First-principles data

Formula  Theory  n-type pinning energy below the conduction band minimum [eV]
β-TeO2  r²SCAN+rVV10 with HSE06 band edges  0.41